Ca2Pd6P (#12)
functional: r2SCAN
E_hull: 82 meV/atom
atomization energy per atom: 4.29 eV atom⁻¹
D(EF): 0.35 per eV per atom
γ_band: 7.56 mJ/(mol K²)
density ρ: 7.96 g/cm^3

ordered Sc2Te0.5Se0.5 (#11)
functional: r2SCAN
E_hull: 103 meV/atom
atomization energy per atom: 4.46 eV atom⁻¹
D(EF): 0.65 per eV per atom
γ_band: 4.56 mJ/(mol K²)
density ρ: 4.82 g/cm^3
formation energy per atom including spin-orbit coupling: -0.969 eV atom⁻¹

Zr3PdN (#63)
functional: r2SCAN
E_hull: 0.0 meV/atom
atomization energy per atom: 6.34 eV atom⁻¹
D(EF): 0.51 per eV per atom
γ_band: 6.00 mJ/(mol K²)
density ρ: 7.64 g/cm^3

ordered Hf0.5Ti0.5Rh2Zn (#123)
functional: r2SCAN
E_hull: 5 meV/atom
atomization energy per atom: 5.34 eV atom⁻¹
D(EF): 0.14 per eV per atom
γ_band: 1.28 mJ/(mol K²)
density ρ: 11.04 g/cm^3
formation energy per atom including spin-orbit coupling: -0.874 eV atom⁻¹

MgAgAs (#62)
functional: r2SCAN
E_hull: 100 meV/atom
atomization energy per atom: 2.83 eV atom⁻¹
D(EF): 0.007 per eV per atom
γ_band: 0.051 mJ/(mol K²)
density ρ: 6.03 g/cm^3

HfZr3CN3 (#221)
functional: r2SCAN
E_hull: 30 meV/atom
atomization energy per atom: 7.40 eV atom⁻¹
D(EF): 0.29 per eV per atom
γ_band: 5.36 mJ/(mol K²)
density ρ: 8.62 g/cm^3
formation energy per atom including spin-orbit coupling: -1.721 eV atom⁻¹

Ti4GeSi3 (P21/m)
functional: r2SCAN, quasi-harmonic to first order, at constant pressure, with the electrons' part, if any
r2SCAN isobaric heat capacity at 300 K: 176.0 J/(mol K)

Li3Sb (#71)
functional: PBEsol
orientation-averaged linear thermal expansion coefficient αL(300 K): 32.53 ×10⁻⁶ K⁻¹
Grüneisen coefficient at a temperature of 300 K: 1.566
Cp(300 K): 91.60 J/(mol K)
entropy at 298.15 K: 108.48 J/(mol K)

La2YCu6 (#191)
functional: r2SCAN
E_hull: 15 meV/atom
atomization energy per atom: 4.12 eV atom⁻¹
D(EF): 0.62 per eV per atom
γ_band: 13.14 mJ/(mol K²)
density ρ: 6.98 g/cm^3

Si24Ca14.1O62 glass
functional: r2SCAN+rVV10
remark: a learned potential made the glass
phonon contribution to the entropy at 300 K: 1.97 k_B per atom
ZPE: 90.6 meV/atom

MoAlOCl4 (#12)
functional: PBEsol+DMFT
electronic specific heat coefficient: 11.711 mJ/(mol K²)

SrMgGaAl2 (#44)
functional: r2SCAN
E_hull: 0.0 meV/atom
atomization energy per atom: 3.04 eV atom⁻¹
D(EF): 0.24 per eV per atom
γ_band: 2.90 mJ/(mol K²)
density ρ: 3.43 g/cm^3

TiW (#227)
functional: r2SCAN
heat capacity Cp at 300 K: 49.0 J/(mol K)
specific heat (300 K): 0.211 J/(g K)
molar electronic heat capacity Ce: 1.8 J/(mol K)

AcNpPO2 (#63)
functional: r2SCAN
E_hull: 6 meV/atom
atomization energy per atom: 6.30 eV atom⁻¹
D(EF): 0.007 per eV per atom
γ_band: 0.080 mJ/(mol K²)
density ρ: 9.06 g/cm^3
formation energy per atom including spin-orbit coupling: -2.914 eV atom⁻¹

LaPd9Sn2 (#123)
functional: r2SCAN
E_hull: 20 meV/atom
atomization energy per atom: 4.53 eV atom⁻¹
D(EF): 0.19 per eV per atom
γ_band: 5.4 mJ/(mol K²)
density ρ: 10.94 g/cm^3
formation energy per atom including spin-orbit coupling: -0.581 eV atom⁻¹

WPd4 (#87)
functional: PBEsol+DMFT
electronic specific heat coefficient: 9.705 mJ/(mol K²)

silicon-selenium-sulfur glass (21 at.% Si, 21 at.% Se and 58 at.% S)
functional: r2SCAN+rVV10
remark: a learned potential made the glass
phonon contribution to the entropy at 300 K: 3.75 k_B per atom
ZPE: 47.0 meV/atom

Cs3Ce3MnS8 (#166)
functional: r2SCAN+rVV10
E_hull: 72 meV/atom
atomization energy per atom: 4.71 eV atom⁻¹
D(EF): 0.93 per eV per atom
γ_band: 32.7 mJ/(mol K²)
density ρ: 4.07 g/cm^3

Ba3CoC4 (#2)
functional: PBEsol+DMFT
electronic specific heat coefficient: 19.200 mJ/(mol K²)

La2Fe25P12 (#55)
functional: r2SCAN
E_hull: 44 meV/atom
atomization energy per atom: 4.64 eV atom⁻¹
D(EF): 0.47 per eV per atom
γ_band: 42.9 mJ/(mol K²)
density ρ: 6.95 g/cm^3

LaNi2Zn5 (Immm)
functional: r2SCAN
E_hull: 54 meV/atom
atomization energy per atom: 2.86 eV atom⁻¹
D(EF): 0.52 per eV per atom
γ_band: 9.84 mJ/(mol K²)
density ρ: 7.45 g/cm^3

Ni5Cu (#123)
functional: PBEsol+DMFT
electronic specific heat coefficient: 112.02 mJ/(mol K²)

Hf2Rh5PtB (#8)
functional: r2SCAN, quasi-harmonic to first order, at constant pressure, with the electrons' part, if any
r2SCAN isobaric heat capacity at 300 K: 212.4 J/(mol K)

TaMoSi2 (#25)
functional: PBEsol+DMFT
electronic specific heat coefficient: 5.252 mJ/(mol K²)

Cu6Sn5 co-doped with Pt (2 of 12 Cu sites) and Ga (5 of 10 Sn sites)
functional: r2SCAN
ΔV/V on formation from the elements: -4.59 %
enthalpy of formation: -0.173 eV/atom
formation energy relative to competing phases: 0.052 eV/atom

In2CrTe4 (P-3m1)
functional: r2SCAN+rVV10, harmonic, at constant volume
harmonic vibrational heat capacity at 298 K calculated with r2SCAN: 169.4 J/(mol K)

Pd2AuBi2 (#12)
functional: r2SCAN
E_hull: 89 meV/atom
atomization energy per atom: 3.39 eV atom⁻¹
D(EF): 0.44 per eV per atom
γ_band: 5.25 mJ/(mol K²)
density ρ: 12.78 g/cm^3
formation energy per atom including spin-orbit coupling: -0.094 eV atom⁻¹

HfVSi (P4/nmm)
functional: PET-OMat, by thermodynamic integration
uMLIP-predicted melting point: 2224 K
heat of fusion by a universal potential: 133.8 kJ/mol
volume change on fusion calculated with a universal interatomic potential: 5.8 %

YAgPb (#189)
functional: r2SCAN
E_hull: 20 meV/atom
atomization energy per atom: 3.77 eV atom⁻¹
D(EF): 0.13 per eV per atom
γ_band: 0.93 mJ/(mol K²)
density ρ: 9.09 g/cm^3
formation energy per atom including spin-orbit coupling: -0.515 eV atom⁻¹

Sc2PdAg (#225)
functional: PBEsol+DMFT
electronic specific heat coefficient: 7.376 mJ/(mol K²)

Li2CdSiO4 (Pnma)
functional: r2SCAN
50 K vibrational entropy: 9.6 J/(mol K)
100 K vibrational entropy: 32.0 J/(mol K)
200 K vibrational entropy: 83.2 J/(mol K)
298 K vibrational entropy: 132.0 J/(mol K)
600 K vibrational entropy: 244.0 J/(mol K)
1000 K vibrational entropy: 339.2 J/(mol K)

Ca5Ag2Sn5 (#12)
functional: r2SCAN
E_hull: 69 meV/atom
atomization energy per atom: 3.29 eV atom⁻¹
D(EF): 0.40 per eV per atom
γ_band: 11.3 mJ/(mol K²)
density ρ: 5.18 g/cm^3
formation energy per atom including spin-orbit coupling: -0.592 eV atom⁻¹